DFT-r2SCAN predicts that La2AuSn (No. 38) has a unit cell volume (8 atoms) of 243.4 Å³ and a volume per atom of 30.42 Å³.
MACE-MPA-0 (machine-learned potential) predicts that Ag2SbInSe4 (Ama2) has a unit cell volume of 975.2 Å³, a number of atoms in the cell of 32 and a volume per atom of 30.48 Å³.
DFT-PBEsol predicts that CuInSn (No. 8) has a unit cell volume of 381.6 Å³, a number of formula units Z of 6 and a volume per atom of 21.20 Å³.
r2SCAN+rVV10 gives MgInGaS4 (No. 160) a unit cell volume (hexagonal axes, 21 atoms) of 464.7 Å³.
r2SCAN-L predicts that YRh2B2C (No. 139) has a unit cell volume (Z = 2) of 148.4 Å³.
DFT-HSE06 gives Zn3GaO3N (No. 156) a unit cell volume (Z = 1) of 94.16 Å³.
r2SCAN+rVV10 gives CuInSiTe4 (No. 82) a unit cell volume (Z = 2) of 431.9 Å³.
PET-OMat-S (machine-learned potential) gives Co4Ni (No. 71) a unit cell volume of 108.3 Å³ and a number of atoms in the cell of 10.
DFT-r2SCAN gives ThTaN3 (No. 161) a unit cell volume (hexagonal axes, 30 atoms) of 397.8 Å³ and a volume per atom of 13.26 Å³.
PET-OMat-S (machine-learned potential) gives Cs2NbBr2I4 (No. 12) a unit cell volume of 807.8 Å³ and a number of atoms in the cell of 18.
DFT-PBEsol gives InGa2AlP4 (C2/m) a unit cell volume (16 atoms) of 279.8 Å³.
DFT-HSE06 predicts that GdBiO3 (R-3) has a unit cell volume (hexagonal axes) of 483.0 Å³ and a number of formula units Z of 6.
DFT-r2SCAN gives Be2GeSiN4 (No. 31) a unit cell volume of 139.7 Å³ and a number of formula units Z of 2.
r2SCAN+rVV10 gives NbSe2Br2 (C2/m) a unit cell volume (Z = 4) of 514.8 Å³.
r2SCAN+rVV10 gives Tl4SnS3 (No. 108) a unit cell volume of 864.6 Å³ and a number of formula units Z of 4.
DFT-PBEsol predicts that SiGe (Amm2) has a unit cell volume of 340.6 Å³ and a number of formula units Z of 8.
CHGNet 0.3.0 (machine-learned potential) predicts that Ge2ZrTiO8 (No. 44) has a unit cell volume of 261.8 Å³ and a number of formula units Z of 2.
DFT-PBE predicts that Al2NP (P3m1) has a unit cell volume (4 atoms) of 61.00 Å³ and a volume per atom of 15.25 Å³.
DFT-HSE06 gives BiTa7O19 (P-6c2) a unit cell volume of 670.1 Å³ and a number of formula units Z of 2.
DFT-r2SCAN predicts that Sr2As2O7 (No. 12) has a unit cell volume of 357.1 Å³ and a number of atoms in the cell of 22.
DFT-PBEsol predicts that Mn2FePtNi4Pd4 (No. 1) has a unit cell volume (Z = 1) of 153.9 Å³.
r2SCAN+U gives Na2UO2(BO3) (No. 63) a unit cell volume of 459.4 Å³ and a number of atoms in the cell of 36.
DFT-PBEsol predicts that MgF2 (No. 141) has a unit cell volume of 146.2 Å³ and a number of atoms in the cell of 12.
PET-MAD-S 1.6 (machine-learned potential) predicts that BaCdBiF (No. 129) has a unit cell volume (8 atoms) of 215.9 Å³.
DFT-PBEsol predicts that RbF2 (No. 139) has a unit cell volume (Z = 2) of 111.0 Å³.
DFT-r2SCAN predicts that Sr3SnOS4 (No. 8) has a unit cell volume (Z = 8) of 1809 Å³.
PET-OMAD-S (machine-learned potential) predicts that A15 Nb3Ge (Pm-3n) has a unit cell volume of 133.2 Å³ and a number of formula units Z of 2.
r2SCAN+D4 gives HgTe (F-43m) a unit cell volume (Z = 4) of 280.8 Å³.
DFT-r2SCAN gives Ba2PtAu2 (No. 63) a unit cell volume of 592.0 Å³ and a number of atoms in the cell of 20.
GAM predicts that SrNiMnGe2 (No. 119) (remark: doubtful) has a unit cell volume of 195.9 Å³ and a number of formula units Z of 2.
r2SCAN+U+rVV10 gives TlMnCl4 (No. 148) a unit cell volume (hexagonal axes) of 1418 Å³, a number of formula units Z of 9 and a volume per atom of 26.25 Å³.
vdW-DF2 gives fluorite-type AuIn2 a unit cell volume of 358.0 Å³ and a number of formula units Z of 4.